DFT results

compound & space group & functional & bulk modulus K [GPa] \\
\hline
SrLa3Ni2O8 & No. 38 & r²SCAN+U & 154 \\
Sr2CaP2 & No. 36 & r²SCAN+rVV10 & 41 \\
MnCrGeO6 & No. 102 & r²SCAN+U & 253 \\
V11As12 & No. 148 & r2SCAN & 103 \\
YZr & No. 63 & r2SCAN & 59 \\
Y2ScTe4 & No. 12 & r2SCAN & 40 \\
AgS2 & No. 205 & r2SCAN & 65 \\
K3BaBi4MnFe7O20 & No. 25 & r2SCAN & 128 \\